DFT results

Task: estimate the r2SCAN meta-GGA result for Rh4CuIn3 in P4/mmm.
Answer: product of resistivity and electron mean free path along the least favourable axis 15.9 ×10⁻¹⁶ Ω m²

Q: What does r2SCAN meta-GGA give for PaRuAsH in P4/nmm?
A: The unscreened Drude plasma energy is 3.41 eV, the minimum unscreened ħω_p over polarizations is 2.86 eV, the lowest plasmon frequency is 18.62 eV, the opaque-surface solar absorptance α_sol is 49 %, the fraction of daylight transmitted by a 10-nm-thick film is 23 % and the energy width ΔE of the hyperbolic window is 0.00 eV.

Q: What does r²SCAN shifted to the HSE06 gap give for TiFe3Si2 in P-3m1?
A: The calculated E_onset − Eg is 0.05 eV, the direct absorption onset at α = 10 μm⁻¹ is 1.55 eV, the coefficient of direct absorption for 589 nm light is 31 per μm and the maximum theoretical PV efficiency for a 0.5-micrometer-thick absorber (direct absorption only) is 31.2 %.

Q: What does r²SCAN+rVV10 give for Mg4PoSe3 in P-6m2?
A: The shear modulus of elasticity is 31 GPa and the Young's modulus is 80 GPa.

Task: estimate the PBEsol+DMFT at 600 K with a fixed double counting result for Ti6Al2N in I4/mmm.
Answer: proportion of states on the magnetic ions at the poorer edge of the DMFT band gap, defined as 0 if the gap is absent or set by a broad band 0.00 %

Task: estimate the r2SCAN meta-GGA result for CuBeSe2 in I-42d (uniaxial strain ∥ [110]: +1%).
Answer: lattice parameter along the a axis 5.389 Å, c-axis length 10.34 Å, density ρ 5.099 g/cc, ⟨dNN⟩ 2.268 Å, shortest Cu–neighbor distance in the first coordination shell 2.373 Å and longest Cu bond length in the first coordination shell 2.376 Å

Q: What does r2SCAN meta-GGA give for SrCu2Sb2 in P4/nmm?
A: The ε2^inter(0.5 eV) is 30, the ε2^inter(0.75 eV) is 18, the ε2^inter(1 eV) is 12, the ε2^inter(1.25 eV) is 5.6, the ε2^inter(1.5 eV) is 3.8 and the ε2^inter(2 eV) is 5.7.

Q: What does r²SCAN+rVV10 give for C6H3KN2O4 in Cc?
A: The electron effective mass is 2.30 m_e.

Task: estimate the r2SCAN meta-GGA result for Hf2SiN4 in Pnma.
Answer: density ρ 8.76 g/cc, decomposition energy (negative if stable) 10 meV/atom and cohesion energy 6.89 eV per atom

Q: What does r2SCAN meta-GGA give for Zr2VSe4 in C2/m?
A: The Bader partial charge averaged over Zr sites is 1.77 e, the Bader partial charge averaged over V sites is 1.22 e and the Bader partial charge averaged over Se sites is -1.19 e.

Q: What does phonons at Γ and the response to a field (r²SCAN+rVV10) give for ZnAlSbTe in R3m?
A: The AMSET input static dielectric constant ε0 is 11.1 and the effective phonon energy for polar optical scattering is 28 meV.

Task: estimate the r2SCAN meta-GGA result for Cu34Zr23P22Fe21 glass (remark: a learned potential made the glass).
Answer: density ρ 6.993 g/cc and formation energy per atom (E_form) -0.390 eV per atom

Q: What does r2SCAN meta-GGA give for Li5AuO4 in C2/m?
A: The VB1–VB2 splitting is 0.25 eV.

Task: estimate the WC result for c-trizirconium tetranitride in I-43d ((001)-plane biaxial strain: -2%).
Answer: calculated minimum direct energy gap 0.542 eV
As measured, unstrained Zr3N4 (cubic Th3P4 type, I-43d) has a band gap of 1.6 eV (direct; spectroscopy combined with theory, soft X-ray spectroscopy).

Task: estimate the r2SCAN meta-GGA result for VCrIr6 in P-6m2.
Answer: θCW 224 K

Task: estimate the PET-MAD-S 1.6 (machine-learned potential) result for Ca2MgSe3 in Immm.
Answer: K0 55 GPa